When Rb₂Pt (space group P6₃/mmc) is calculated with r²SCAN+rVV10, the ρ_calc is 6.28 g/cc and the atomization energy per atom is 2.56 eV per atom.

We ran GGA-PBEsol on CaPtSi (space group P6̄m2) and found that its ρ_calc is 7.10 g/cc and its density of states at the Fermi energy is 0.63 per eV per atom.

We ran GGA-PBE on CaCo₂Os₂B₄ (space group P4̄) and found that its ρ_calc is 9.26 g/cc, its atomization energy per atom is 6.33 eV per atom and its density of states at the Fermi energy is 0.20 per eV per atom.

When BaAu₂SiSe₄ (space group I222) is calculated with r²SCAN+rVV10, the ρ_calc is 6.74 g/cc, the ΔE vs. competing phases is 26 meV atom⁻¹ and the atomization energy per atom is 4.03 eV per atom.

Experimentally, RhAsTe (pyrite type, Pa-3) has a density of 8.66 g/cm³ (298 K, X-ray density). We ran r²SCAN+rVV10 on RhAsTe (space group P213) and found that its ρ_calc is 8.59 g/cc, its ΔE vs. competing phases is -44 meV atom⁻¹ and its atomization energy per atom is 4.37 eV per atom.

When Mn₂CoNi (space group Fm3̄m) is calculated with r2SCAN meta-GGA, the ρ_calc is 7.89 g/cc, the atomization energy per atom is 4.21 eV per atom and the density of states at the Fermi energy is 0.42 per eV per atom.

When Zr2RuAl3 (space group P63/mmc) is calculated with r2SCAN meta-GGA, the ρ_calc is 5.90 g/cc, the atomization energy per atom is 5.43 eV per atom and the density of states at the Fermi energy is 0.58 per eV per atom.

When ordered CdI₁.₆Br₀.₄ (space group C2) is calculated with GGA-PBE, the ρ_calc is 2.36 g/cc, the ΔE vs. competing phases is 18 meV atom⁻¹ and the atomization energy per atom is 1.79 eV per atom.

When KNbTe₂ (space group P6₃/mmc) is calculated with r2SCAN meta-GGA, the ρ_calc is 5.66 g/cc and the atomization energy per atom is 3.74 eV per atom.

When CsRb₃AgSb (space group Cmcm) is calculated with r2SCAN meta-GGA, the ρ_calc is 3.87 g/cc, the ΔE vs. competing phases is 83 meV atom⁻¹ and the atomization energy per atom is 1.66 eV per atom.

When TiTeI (space group P2₁/m) is calculated with r²SCAN+rVV10, the ρ_calc is 5.58 g/cc, the ΔE vs. competing phases is 1 meV atom⁻¹, the atomization energy per atom is 3.86 eV per atom and the density of states at the Fermi energy is 0.21 per eV per atom.

When LiAs3O4Cl2 (space group Cc) is calculated with r²SCAN+rVV10, the ρ_calc is 3.80 g/cc and the atomization energy per atom is 3.86 eV per atom.